DFT results

[DFT (LDA)] VWHf2O8 (space group #65): unit cell volume = 272.7 Å³, number of formula units Z = 2
[DFT (r2SCAN)] Al8Ni9Si8 (space group #216): unit cell volume (Z = 4) = 1329 Å³
[DFT (r2SCAN)] CrHo3B7 (space group #63): unit cell volume = 502.0 Å³, number of atoms in the cell = 44, volume per atom = 11.41 Å³
[MACE-MPA-0 (machine-learned potential)] Ga4AsP3 (space group P-43m): unit cell volume = 172.3 Å³, number of formula units Z = 1
[DFT (r2SCAN)] Ni6AlSi (space group Fm-3m): unit cell volume (Z = 4) = 341.1 Å³
[DFT-PBEsol] SnPb2Se2Te (space group #139): unit cell volume = 351.1 Å³, number of formula units Z = 2
[PET-MAD-S 1.6 (machine-learned potential)] GaAu3Ba2 (space group #25): unit cell volume = 169.9 Å³, number of formula units Z = 1
[PET-OMat-S (machine-learned potential)] Ga2Pt4TaSc (space group #187): unit cell volume (Z = 1) = 136.4 Å³